Within DFT (r2SCAN), La2OTe2 (space group No. 72) is found to have a cell volume V of 569.9 Å³ and a number of formula units Z of 4. Li2NbBiO6 (lithium niobium bismuth oxide) (space group No. 146) was studied in CHGNet 0.3.0 (machine-learned potential), where its cell volume V (hexagonal axes, 60 atoms) equals 770.4 Å³ and its volume per atom equals 12.84 Å³. Within r2SCAN+U+rVV10, NbVBr2Cl2 (space group P-1) is found to have a cell volume V (Z = 2) of 283.9 Å³. Ba4As3 (barium arsenide) (space group No. 220) was studied in DFT (r2SCAN), where its cell volume V equals 993.8 Å³ and its number of formula units Z equals 4. Within r2SCAN+rVV10, Co2Se2BrCl (space group P-1) is found to have a cell volume V of 237.5 Å³ and a number of formula units Z of 2. Within DFT-PBE, LaScH4 (lanthanum scandium hydride) (space group No. 166) is found to have a cell volume V (hexagonal axes) of 215.3 Å³ and a number of formula units Z of 3. Within DFT-PBEsol, PbHg2STe2 (space group No. 156) is found to have a cell volume V of 194.8 Å³ and a number of atoms in the cell of 6. Within mBEEF, LiScNiSn (space group F-43m) is found to have a cell volume V (Z = 4) of 246.9 Å³.